## Ga3Ni2V [P4/mmm, tetragonal]
PET-OMat-S (machine-learned potential) results
unit cell volume (Z = 1): 77.72 Å³
volume per atom: 12.95 Å³

## InCu5 [P-3m1]
r2SCAN results
unit cell volume (Z = 1): 81.73 Å³
volume per atom: 13.62 Å³

## NbNaTe2 [P6_3/mmc, hexagonal]
PBEsol results
unit cell volume (Z = 2): 197.4 Å³

## Pb2NiBa [Cmcm, orthorhombic]
PET-MAD-S 1.6 (machine-learned potential) results
unit cell volume: 453.5 Å³
number of atoms in the cell: 16

## Sc3LiO3 [Pm-3m, cubic]
r2SCAN results
unit cell volume (7 atoms): 83.72 Å³

## cubic BN
AM05 results
unit cell volume: 46.86 Å³
number of formula units Z: 4
volume per atom: 5.858 Å³

## Zr4MoHfN6 [Pm, monoclinic]
PBEsol results
unit cell volume (12 atoms): 136.7 Å³

## Ga7Pt3 [Im-3m, cubic]
PBE results
unit cell volume (40 atoms): 704.7 Å³